{"formula": "chalcopyrite magnesium silicon phosphide", "case": "electron carriers", "xc": "HSE06+SOC", "maximum PF/τ at 300 K [×10¹⁰ W/(m K² s)]": 5.6, "maximum PF/τ at 600 K [×10¹⁰ W/(m K² s)]": 20, "maximum PF/τ at 900 K [×10¹⁰ W/(m K² s)]": 38}
{"formula": "CuAu-ordered copper indium sulfide", "sg": "#115", "case": "electron carriers", "xc": "HSE06+SOC", "maximum PF/τ at 300 K [×10¹⁰ W/(m K² s)]": 1.5, "maximum PF/τ at 600 K [×10¹⁰ W/(m K² s)]": 4.1, "maximum PF/τ at 900 K [×10¹⁰ W/(m K² s)]": 7.5}
{"formula": "BaMg2P2", "sg": "#164", "case": "holes", "xc": "HSE06+SOC", "maximum PF/τ at 300 K with a Seebeck coefficient of at least 100 μV/K in magnitude [×10¹⁰ W/(m K² s)]": 15}
{"formula": "In7GeIrO8", "sg": "#216", "case": "electron carriers", "xc": "r2SCAN+SOC", "remark": "The undoped crystal's own electrons and holes change the coefficient by 10 μV/K or more up to 10¹⁸ per cm³ at 900 K, and the second set's often at heavier doping and lower temperature too. Those values hang on the gap, and on giving electrons and holes the same relaxation time. r2SCAN usually makes a gap too narrow. HSE06 gives these bands a gap of 1.29 eV", "maximum PF/τ at 300 K [×10¹⁰ W/(m K² s)]": 1.4, "maximum PF/τ at 600 K [×10¹⁰ W/(m K² s)]": 3.8, "maximum PF/τ at 900 K [×10¹⁰ W/(m K² s)]": 7.1}
{"formula": "La4Te3S4", "sg": "#12", "case": "electron carriers", "xc": "r2SCAN+SOC", "maximum PF/τ at 300 K [×10¹⁰ W/(m K² s)]": 37, "maximum PF/τ at 600 K [×10¹⁰ W/(m K² s)]": 53, "maximum PF/τ at 900 K [×10¹⁰ W/(m K² s)]": 59}
{"formula": "Ca4SbPO", "sg": "#107", "case": "holes", "xc": "HSE06+SOC", "maximum PF/τ at 300 K [×10¹⁰ W/(m K² s)]": 5.8, "maximum PF/τ at 600 K [×10¹⁰ W/(m K² s)]": 21, "maximum PF/τ at 900 K [×10¹⁰ W/(m K² s)]": 39}
{"formula": "BaPtS2", "sg": "#63", "case": "electron carriers", "xc": "HSE06+SOC", "maximum PF/τ at 300 K [×10¹⁰ W/(m K² s)]": 22, "maximum PF/τ at 600 K [×10¹⁰ W/(m K² s)]": 49, "maximum PF/τ at 900 K [×10¹⁰ W/(m K² s)]": 70}
{"formula": "h-BN-type magnesium oxide", "case": "holes", "xc": "r2SCAN+SOC", "maximum PF/τ at 300 K [×10¹⁰ W/(m K² s)]": 5.2, "maximum PF/τ at 600 K [×10¹⁰ W/(m K² s)]": 21, "maximum PF/τ at 900 K [×10¹⁰ W/(m K² s)]": 50}
{"formula": "AgCu2NbSe4", "sg": "#111", "case": "electron carriers", "xc": "HSE06+SOC", "maximum PF/τ at 300 K with a Seebeck coefficient of at least 100 μV/K in magnitude [×10¹⁰ W/(m K² s)]": 5.1}
{"formula": "alpha-cristobalite SiO2", "sg": "P41212", "case": "electrons", "xc": "HSE06+SOC", "maximum PF/τ at 300 K [×10¹⁰ W/(m K² s)]": 3.1, "maximum PF/τ at 600 K [×10¹⁰ W/(m K² s)]": 8.5, "maximum PF/τ at 900 K [×10¹⁰ W/(m K² s)]": 16}
{"formula": "La2MgO4", "sg": "I4/mmm", "case": "holes", "xc": "HSE06+SOC", "maximum PF/τ at 300 K [×10¹⁰ W/(m K² s)]": 16, "maximum PF/τ at 600 K [×10¹⁰ W/(m K² s)]": 33, "maximum PF/τ at 900 K [×10¹⁰ W/(m K² s)]": 51}
{"formula": "BaNpO4(OH)·H2O", "sg": "#2", "case": "holes", "xc": "HSE06+SOC", "maximum PF/τ at 300 K [×10¹⁰ W/(m K² s)]": 4.8, "maximum PF/τ at 600 K [×10¹⁰ W/(m K² s)]": 5.1, "maximum PF/τ at 900 K [×10¹⁰ W/(m K² s)]": 4.9}
{"formula": "Ba3Sc(CO3)F7", "sg": "Cmcm", "case": "holes", "xc": "HSE06+SOC", "remark": "The holes are so heavy that they may hop rather than move in bands, which the calculation assumes", "maximum PF/τ at 300 K [×10¹⁰ W/(m K² s)]": 1.2, "maximum PF/τ at 600 K [×10¹⁰ W/(m K² s)]": 0.91, "maximum PF/τ at 900 K [×10¹⁰ W/(m K² s)]": 1.3}
{"formula": "In4AsP3", "sg": "#38", "case": "electron carriers", "xc": "r2SCAN+SOC", "maximum PF/τ at 900 K with a Seebeck coefficient of at least 100 μV/K in magnitude [×10¹⁰ W/(m K² s)]": 4.8}
{"formula": "gamma-magnesium orthogermanate", "case": "electron carriers", "xc": "HSE06+SOC", "maximum PF/τ at 300 K [×10¹⁰ W/(m K² s)]": 2.4, "maximum PF/τ at 600 K [×10¹⁰ W/(m K² s)]": 6.8, "maximum PF/τ at 900 K [×10¹⁰ W/(m K² s)]": 12}
{"formula": "Cd3O2Cl2", "sg": "#14", "case": "electron carriers", "xc": "r2SCAN+SOC", "maximum PF/τ at 300 K [×10¹⁰ W/(m K² s)]": 2.0, "maximum PF/τ at 600 K [×10¹⁰ W/(m K² s)]": 5.6, "maximum PF/τ at 900 K [×10¹⁰ W/(m K² s)]": 10}